Calculated properties

We ran DFT-r2SCAN on ErMn2 in Cmcm and found that its Mn–Mn nearest-neighbor distance is 2.72 angstrom and its Er–Mn nearest-neighbor distance is 3.18 angstrom. When CuUCl6 in C2/m is calculated with r2SCAN+rVV10, the formation enthalpy is -1.66 eV atom⁻¹. When Ce3Ni4Si4 in No. 71 is calculated with DFT-r2SCAN, the average Ce Bader charge is 1.50 e, the average Ni Bader charge is -0.68 e and the average Si Bader charge is -0.44 e. We ran DFT-r2SCAN on Hf3ZrCo2 in No. 42 and found that its density of states at the Fermi level is 0.70 per eV per atom. When YRh2In2 in P21/m is calculated with DFT-r2SCAN, the Rh–In nearest-neighbor distance is 2.61 angstrom and the Y–Rh nearest-neighbor distance is 2.89 angstrom. We ran r2SCAN+U on Ca2HfVO6 in C2/m and found that its Hf quadrupolar coupling magnitude is 879 MHz, its highest Hf NQR frequency is 178 MHz, its V_zz at the V nucleus is 6.87 ×10²¹ V/m², its quadrupole asymmetry parameter for vanadium is 0.04, its V quadrupolar coupling magnitude is 8.63 MHz and its highest V NQR frequency is 1.85 MHz. We ran r2SCAN+D3(BJ) on Na2ThBr3Cl3 in No. 157 and found that its density is 3.761 g/cm3, its average nearest-neighbor distance ⟨d_NN⟩ is 2.771 angstrom, its a-axis lattice constant is 7.206 angstrom, its cell length c is 6.126 angstrom, its average bond length from Br to its 3 closest atoms is 2.926 angstrom and its average bond length from Cl to its 3 closest atoms is 2.766 angstrom. When a (100)-oriented surface of Ti3Mn2Cu in No. 123 (Mn2Cu-terminated, with 3 Ti beneath) is calculated with DFT-r2SCAN, the vacuum work function is 3.81 eV. When Ge_S in HgCd2S3 in No. 9 is calculated with the study of a defect (r2SCAN+rVV10, along one configuration coordinate), the Huang–Rhys parameter S of the defect center is 64.6. We ran DFT-HSE06 on calcium tellurate in No. 60 and found that its theoretical smallest direct gap is 4.35 eV, its theoretical electronic band gap E_g with SOC included is 4.36 eV and its theoretical direct gap E_g,dir with spin-orbit coupling included is 4.36 eV. We ran r2SCAN+U on CaCoNpO6 in P-31c and found that its formation enthalpy is -2.49 eV atom⁻¹. When Ca2P2O7 in C2/m is calculated with DFT-HSE06, the a-axis lattice constant is 6.881 angstrom, the b is 9.149 angstrom, the cell length c is 4.675 angstrom, the density is 2.920 g/cm3, the average nearest-neighbor distance ⟨d_NN⟩ is 1.672 angstrom and the conventional unit cell angle β is 100.9 degrees. When Ca2P2O7 (phase not stated) is measured, the density is 3.09 g/cm³ (288 to 298 K).